Simulation summary

zinc-blende SiC, cobalt-for-silicon substitution (Co_Si) by hybrid DFT (HSE06) -> zero-phonon line (ZPL) for electron capture at q = +1 1.21 eV, relaxation energy for electron capture in charge state +1 0.41 eV, avg. phonon energy (e⁻ capture at q = +1) 84 meV, lower-bound estimate of the Huang–Rhys parameter S for electron trapping in charge state +1 4.9, classical barrier for electron capture by multiphonon emission at a center of charge +1 0.39 eV, emission peak energy for radiative electron capture in charge state +1 0.80 eV
GeSiO4 (P3_121, no. 152), phosphorus-for-silicon substitution (P_Si) by r²SCAN with HSE06 band edges -> zero-phonon transition energy for hole capture by the q = -1 defect 5.25 eV, lattice relaxation energy for hole capture by the -1 charge state 2.85 eV, mean phonon energy E_ph for capture of a hole by the -1 charge state 50 meV, classical barrier height E_b for nonradiative h⁺ capture at q = -1 0.50 eV, peak emission energy E_em for hole capture at charge -1 (if radiative) 2.40 eV, luminescence band width at room temperature for capture of a hole by the defect with charge -1 1.03 eV